Calculated properties

When (001)-oriented ZrSi contact on (111)-oriented silicon, with gallium substituted for silicon at the interface (impurity sheet density 1.95×10¹⁴ cm⁻²) is calculated with DFT (r2SCAN) (remark: the contact is strongly strained; an idealized interface; this method failed its lab check), the segregation energy relative to bulk silicon is -0.89 eV, the segregation energy E_seg from the ZrSi interior is -0.64 eV and the transfer energy from bulk Si to bulk ZrSi is -0.25 eV. When Sc6Pd5Zn (Cmmm) is calculated with DFT (r2SCAN), the λ at the reflectance dip is 460 nm and the R_min at the reflectivity dip is 23 %. When Ca3TeO6 (R-3) is calculated with DFT (r2SCAN), the rigidity modulus is 51 GPa and the elastic modulus is 133 GPa. When Cu2AlS3 (Cc) is calculated with DFT (r2SCAN), the reflectance at a wavelength of 450 nm is 12 %, the reflectance at a wavelength of 550 nm is 11 %, the reflectance at a wavelength of 633 nm is 6 % and the reflectance at a wavelength of 650 nm is 6 %. We ran r2SCAN+U on Cu3Co2GaO6 (P6_3/mcm) and found that its density is 6.43 g/cc and its formation energy with respect to competing phases is 1 meV per atom. We ran r2SCAN+U on Sr3LaBiCu2HgO10 (P1) and found that its main component V_zz of the EFG tensor at La is -4.45 ×10²¹ V/m², its asymmetry parameter of the electric field gradient at La is 0.13, its La NQCC (absolute value) is 22.2 MHz, its highest-frequency La NQR line is 4.75 MHz, its main component V_zz of the EFG tensor at Bi is -43.2 ×10²¹ V/m² and its asymmetry parameter of the electric field gradient at Bi is 0.57. When ScNi2B4 (Immm) is calculated with DFT (r2SCAN), the Re(ε) at 633 nm is 0.00 and the ε_2 at 633 nm is 19. When the 193Ir Mössbauer effect in FeRh2IrO8 (Cmmm) is calculated with DFT (r2SCAN), the Ir IS vs. Ir metal is -0.19 mm/s.